Calculated properties

Task: estimate the PET-OMAD-S (machine-learned potential) result for MgZn5Se4Te2 in P31m.
Answer: unit cell volume (Z = 1) 298.2 Å³

Q: What does r2SCAN meta-GGA give for Zr2Co2Zn in Immm?
A: The unit cell volume (10 atoms) is 158.3 Å³.

Task: estimate the DFT (PBEsol) result for Sc2BAlN4 in P3m1.
Answer: unit cell volume 89.76 Å³, number of formula units Z 1 and volume per atom 11.22 Å³

Q: What does PBE+D3(BJ) give for ZrSSe in P3m1?
A: The unit cell volume is 68.83 Å³ and the number of formula units Z is 1.

Q: What does r2SCAN meta-GGA give for Cr3ReB2 in Pma2?
A: The unit cell volume is 120.5 Å³, the number of atoms in the cell is 12 and the volume per atom is 10.04 Å³.

Task: estimate the DFT (PBEsol) result for TiSeTe in P3m1.
Answer: unit cell volume 69.91 Å³ and number of atoms in the cell 3

Task: estimate the r2SCAN meta-GGA result for Fe3Sn2S2 in R-3m.
Answer: unit cell volume (hexagonal axes) 357.2 Å³, number of atoms in the cell 21 and volume per atom 17.01 Å³

Task: estimate the N12 result for CsKTl2O2 in Cm.
Answer: unit cell volume (12 atoms) 323.6 Å³